Calculated properties

## O1-lithium titanium disulfide
r2SCAN results
bulk modulus B: 60 GPa

## HgBeTe2 (I-42d), Te on Hg's site, in the growth that favours it most
r²SCAN+rVV10 with HSE06 band edges results
formation energy with the Fermi level at midgap: 1.55 eV